DFT results

Compound, Symmetry, Functional, Remark, net moment m per formula unit [Bohr magnetons]
Tl3PaV2Se6, C2/m, r²SCAN+rVV10, -, 0.00
Zr2TiVTe8, C2/m, MN15-L, another spin order may be lower, 1.62
delafossite CuNbN2, -, HSE06, -, 0.00
CsMnOsO6, P312, WC, another spin order may be lower, 3.56
GdRhP, I41md, PBEsol, other calculations of this phase find no net moment, 7.03
Lu2Mn3Ir, P63/mmc, r2SCAN, -, 0.00
Fe6Al2GaB6, C2/m, SOGGA, another spin order may be lower, 7.29
Mg4MnPd5, P4/mmm, MS-B86bl, not the ground state, 4.57